Computed values

CuInS2 (110)/ZnSnP2 (110) interface
functional: r²SCAN+rVV10
work of separation per unit interface area: 1.60 J m-2
distance between the closest film and substrate atoms: 2.24 Å
interface dipole Δ: 0.03 eV

NiSb2 (101)/Cu (100) interface, coincidence cell 4
functional: r²SCAN+rVV10
work of separation per unit area: 1.95 J m-2
shortest nearest-neighbor distance across the interface: 2.42 Å
work function of NiSb2 minus that of Cu: 0.0960 eV

Mo (100)/Mg2SiO4 (010) interface
functional: r²SCAN+rVV10
remark: this method failed a lab check: work of separation
work of separation per unit area: 1.67 J m-2

CuTe (001)/SiS2 (010) interface
functional: r²SCAN+rVV10
remark: this method failed a lab check: work of separation
work of separation per unit area: 0.24 J m-2

CdSnAs2 (110)/AlSb (110) interface
functional: r²SCAN+rVV10
work of separation per unit area: 1.47 J m-2
shortest nearest-neighbor distance across the interface: 2.43 Å
interface dipole Δ: 0.0169 eV

Cmcm NaAlF4(010) on R-3m YOF(01-12)
functional: r²SCAN+rVV10
work of separation per unit area: 0.296 J m-2
shortest nearest-neighbor distance across the interface: 2.44 Å
interface dipole Δ: -0.155 eV

Xe (110)/KDyS2 (10-14) interface
functional: r²SCAN+rVV10
work of separation per unit area: 0.134 J m-2
shortest nearest-neighbor distance across the interface: 3.60 Å
interface dipole Δ: -0.229 eV

Sm (0001)/Mo3Te4 (10-11) interface
functional: r²SCAN+rVV10
work of separation per unit area: 2.28 J m-2
shortest nearest-neighbor distance across the interface: 2.94 Å
work function of Sm minus that of Mo3Te4: -1.65 eV

trigonal boria-type B2O3 (01−11) covered by Rh (111)
functional: r²SCAN+rVV10
remark: this method failed a lab check: a work of adhesion's change between two substrates
interface separation energy: 0.62 J m-2
min(W_sep, 2γ_metal): 0.62 J m-2
Young's contact angle: 140 °

Ca2SiO4 (100)/AlAs (110) interface
functional: r²SCAN+rVV10
work of separation per unit area: 0.64 J m-2
shortest nearest-neighbor distance across the interface: 1.82 Å
interface dipole Δ: -1.70 eV

ScAlN2 (110) [wurtzite (10-10)]/GaP (110) interface
functional: r²SCAN+rVV10
work of separation per unit area: 1.25 J m-2
shortest nearest-neighbor distance across the interface: 1.75 Å
interface dipole Δ: -2.11 eV

BeO (11-20)/InAs (110) interface
functional: r²SCAN+rVV10
work of separation per unit area: 0.22 J m-2
shortest nearest-neighbor distance across the interface: 2.83 Å
interface dipole Δ: 0.04 eV